First-principles data

formula  symmetry  case  functional  remark  result
Sc2PdPt3Si4  P-4m2  -  r²SCAN  -  Sc 3d PDOS at EF (states/eV/Sc atom) 0.82; Pd 4d PDOS at EF (states/eV/Pd atom) 0.45; Pt 5d PDOS at EF (states/eV/Pt atom) 0.27; Si 3p PDOS at EF (states/eV/Si atom) 0.33
HfZrCu  P4/nmm  -  MACE-MPA-0 (machine-learned potential)  -  lowest optical phonon frequency at Γ (imaginary shown as negative) 67.82 1/cm
Ba2SnSbP  P2_1/m  -  r2SCAN+SOC  The undoped crystal's own electrons and holes change the coefficient by 10 μV/K or more up to 10¹⁹ per cm³ at 300 K, up to 10²⁰ at 600 K and up to 10²⁰ at 900 K, and the second set's often at heavier doping and lower temperature too. Those values, of which some even have their sign reversed, hang on the gap, and on giving electrons and holes the same relaxation time. r2SCAN usually makes a gap too narrow. HSE06 gives these bands a gap of 0.23 eV  undoped electrical conductivity over relaxation time along the best-conducting direction at 300 K 0.69 ×10¹⁸ per Ω m s; undoped electrical conductivity over relaxation time along the best-conducting direction at 600 K 3.8 ×10¹⁸ per Ω m s; undoped electrical conductivity over relaxation time along the best-conducting direction at 900 K 8.4 ×10¹⁸ per Ω m s; σ2/τ (undoped, 300 K) 0.26 ×10¹⁸ per Ω m s; σ2/τ (undoped, 600 K) 1.4 ×10¹⁸ per Ω m s; σ2/τ (undoped, 900 K) 2.9 ×10¹⁸ per Ω m s
Mg4InGa2  R-3m  -  r²SCAN  -  average Bader volume of Mg 8.1 Å^3; average Bader volume of In 32.3 Å^3; average Bader volume of Ga 42.6 Å^3
Cs2PuO2F4  C2/m  -  r2SCAN+U  -  ΔHf -3.1 eV per atom
Na2MnGe2Se6  I4/mcm  at 300 K  r2SCAN+rVV10  -  median group velocity of heat-carrying phonons along the direction of lowest thermal conductivity 1.3 km/s; median relaxation time τ of the heat carriers in the most thermally resistive direction 8.8 ps
CaNi6Al12  R-3m  -  r²SCAN  -  EFG tensor eigenvalue Vzz for Ca -0.77 ×10²¹ V/m²; asymmetry parameter of the electric field gradient at Ca 0.00; Ca quadrupolar coupling magnitude 0.760 MHz; highest NQR transition frequency for Ca 0.163 MHz; EFG tensor eigenvalue Vzz for Ni 1.07 ×10²¹ V/m²; asymmetry parameter of the electric field gradient at Ni 0.67
C14H11ClN2O  P-1  -  r2SCAN+rVV10  -  calculated energy band gap 3.2 eV